First-principles data

With DFT-r2SCAN, we obtain for Al1 Mg1 Ni1 Rh1 in F-43m an energy above hull of 34 meV/atom, a cohesive energy of 4.49 eV/atom, a states at Fermi level of 0.44 per eV per atom, an unenhanced Sommerfeld coefficient of 4.12 mJ/(mol K²) and a density of 6.70 g/cm³. Calculations on Co1 Rh1 Sn1 Ti1(110) in F-43m (t_film = 6.5 Å) with PBEsol+DMFT (remark: not the ground state) yield an electronic heat capacity coefficient γ of 9.416 mJ/(mol K²).